Simulation summary

At the PBEsol level, TiNb₃ intermetallic [Cmcm, orthorhombic] shows an electron-phonon-coupling-weighted log-average phonon energy of 14.9 meV, a defect-free London length λL of 51 nm, an intrinsic coherence length ξ0 of 14 nm, a superconducting gap variation over the Fermi surface of 17 % and a λ⟨ω²⟩ of 363 meV².

According to PBEsol, BaSr2Ca [Fm-3m] has an electron-phonon-coupling-weighted log-average phonon energy of 5.2 meV and a λ⟨ω²⟩ of 7 meV².

According to PBEsol, ZrBeSi [P63/mmc] has an electron-phonon-coupling-weighted log-average phonon energy of 29.2 meV and a λ⟨ω²⟩ of 186 meV².

According to PBEsol, Ti6PtTe [Pm-3] has an electron-phonon-coupling-weighted log-average phonon energy of 21.4 meV, a defect-free London length λL of 72 nm, an intrinsic coherence length ξ0 of 2499 nm and a λ⟨ω²⟩ of 201 meV².

At the PBEsol level, the lithium ruthenium boride LiRu₂B₂ [P4/mbm, tetragonal] shows an electron-phonon-coupling-weighted log-average phonon energy of 20.6 meV, a defect-free London length λL of 65 nm, an intrinsic coherence length ξ0 of 236 nm, a superconducting gap variation over the Fermi surface of 111 % and a λ⟨ω²⟩ of 395 meV².

According to PBEsol, the magnesium nickel arsenide MgNiAs [F4̄3m, cubic] has an electron-phonon-coupling-weighted log-average phonon energy of 15.7 meV, a defect-free London length λL of 41 nm, an intrinsic coherence length ξ0 of 1126 nm and a λ⟨ω²⟩ of 150 meV².

According to PBEsol, Zr₂CO [R3̄m, rhombohedral] has an electron-phonon-coupling-weighted log-average phonon energy of 30.5 meV, a defect-free London length λL of 39 nm, an intrinsic coherence length ξ0 of 540 nm, a superconducting gap variation over the Fermi surface of 52 % and a λ⟨ω²⟩ of 686 meV².

According to PBEsol, Mo3Tc [Fm-3m] has an electron-phonon-coupling-weighted log-average phonon energy of 18.0 meV, a defect-free London length λL of 38 nm, an intrinsic coherence length ξ0 of 14 nm, a superconducting gap variation over the Fermi surface of 30 % and a λ⟨ω²⟩ of 498 meV².

At the PBEsol level, LaCo₂SiB [I4mm, tetragonal] shows an electron-phonon-coupling-weighted log-average phonon energy of 19.2 meV and a λ⟨ω²⟩ of 210 meV².

According to PBEsol, the thorium telluride ThTe [Pm3̄m, cubic] has an electron-phonon-coupling-weighted log-average phonon energy of 12.2 meV and a λ⟨ω²⟩ of 18 meV².

According to PBEsol, In₂Pb₄Sn intermetallic [R3̄m, rhombohedral] has an electron-phonon-coupling-weighted log-average phonon energy of 5.1 meV, a defect-free London length λL of 36 nm, an intrinsic coherence length ξ0 of 112 nm, a superconducting gap variation over the Fermi surface of 34 % and a λ⟨ω²⟩ of 52 meV².

At the PBEsol level, the strontium protactinium nitride Sr₂PaN₂ [P3̄m1, trigonal] shows an electron-phonon-coupling-weighted log-average phonon energy of 20.8 meV, a defect-free London length λL of 90 nm, an intrinsic coherence length ξ0 of 908 nm and a λ⟨ω²⟩ of 325 meV².

At the PBEsol level, LuPdCd intermetallic [P6̄2m, hexagonal] shows an electron-phonon-coupling-weighted log-average phonon energy of 8.4 meV, a defect-free London length λL of 70 nm, an intrinsic coherence length ξ0 of 408 nm and a λ⟨ω²⟩ of 59 meV².

At the PBEsol level, AgCu₂AsTe₄ [I4̄2m, tetragonal] shows an electron-phonon-coupling-weighted log-average phonon energy of 7.3 meV and a λ⟨ω²⟩ of 26 meV².

According to PBEsol, MgAl₂ intermetallic [Immm, orthorhombic] has an electron-phonon-coupling-weighted log-average phonon energy of 20.1 meV, a defect-free London length λL of 24 nm, an intrinsic coherence length ξ0 of 928 nm, a superconducting gap variation over the Fermi surface of 37 % and a λ⟨ω²⟩ of 276 meV².

At the PBEsol level, the lanthanum indium iodide La₂In₂I [P6₃/mmc, hexagonal] shows an electron-phonon-coupling-weighted log-average phonon energy of 8.7 meV and a λ⟨ω²⟩ of 33 meV².